DFT results

Mg2HgTe3 (space group Cc) | r²SCAN and r²SCAN+rVV10 | nb 2.550 | RI for light linearly polarised in the direction θ = 87° (from z), φ = 0° (from x) 2.558 | RI for light linearly polarised in the direction θ = 3° (from z), φ = 180° (from x) 2.593
RbAlPH (space group P63mc), biaxially strained by -1.5% in the (0001) plane | SCAN | elastic strain energy 3.638 meV atom⁻¹ | mean in-plane normal stress in the tension-positive convention -1.789 GPa
Ta10ZrV (space group C2/m) | r²SCAN+rVV10 | DOS near EF (about ±0.4 eV) 1.375 states/eV per atom
ordered Hf0.5Zr0.5O2 (space group Pc), Al_Zr–Al_Zr center, ordered alloy structure | hybrid DFT (HSE06) | metastable trap level Et − Ev (-/2-) 1.33 eV | metastable trap depth Ec − Et (-/2-) 4.26 eV